Computed values

r²SCAN+U run on monoclinic VNa₃F₆, (001) face, Na termination above F finished: offset of occupied surface levels above the VB edge = 0.12 eV, mean of the two principal surface stresses (tension positive) = -0.2 N/m
r²SCAN run on Al₅RuZr (P4/mmm) finished: rigidity modulus = 78.2 GPa, E = 193 GPa, Poisson coefficient = 0.23, density = 4.59 g cm⁻³, K = 121 GPa, A^U = 0.10
r²SCAN run on Cu2InAlSe2S2 (C2) finished: elastic constant C44 = 39.1 GPa, elastic constant C55 = 17.9 GPa, elastic constant C66 = 40.5 GPa, elastic constant C15 = 1.2 GPa, elastic constant C25 = 0.1 GPa, elastic constant C35 = -0.2 GPa
r²SCAN run on InIrSc (P6̄2m) finished: N(EF) with SOC = 0.63 per eV per atom
r²SCAN+D3(BJ) run on C₆H₄N₂Se (P2₁/c), P = 3 GPa (remark: doubtful) finished: harmonic mean of the directional hole effective masses = 4.449 m₀
HSE run on Ir₃Co₃Cr₂ (Fmmm) (remark: doubtful: the cell isn't fully relaxed) finished: average volume per atom = 13.6 Å³ per atom
r²SCAN run on CuMoHf₂ (Fm3̄m) finished: ε2 at 3 eV excluding the intraband (Drude) term = 11, ε2 at 5 eV excluding the intraband (Drude) term = 11
r²SCAN with spin–orbit coupling run on Zn₂BaSi₂O₇ (Cmcm), hole transport finished: 900 K Seebeck coefficient when doped to 1e+18 carriers per cubic centimeter = 763 uV/K, 900 K Seebeck coefficient when doped to 1e+19 carriers per cubic centimeter = 565 uV/K, 900 K Seebeck coefficient when doped to 1e+20 carriers per cubic centimeter = 367 uV/K, 900 K Seebeck coefficient when doped to 1e+21 carriers per cubic centimeter = 173 uV/K
r²SCAN run on AlFeGd₃S₇ (P6₃) finished: shortest Al–S distance = 2.23 Å, shortest Fe–S distance = 2.48 Å, shortest Gd–S distance = 2.79 Å
r²SCAN run on Cu2ZnO4 (I41/a), at 600 K finished: frequency below which phonons contribute 50% of κL in 100 nm grains = 78 cm⁻¹, frequency below which phonons contribute 90% of κL in 100 nm grains = 242 cm⁻¹
r²SCAN run on VLaON (P4/nmm) finished: avg. Im ε_inter for λ from 800 to 2500 nm = 7.9
r²SCAN run on delta-HfN, neutral vacancy on the nitrogen sublattice (V(N)), under nitrogen-rich conditions finished: formation energy = 3.36 eV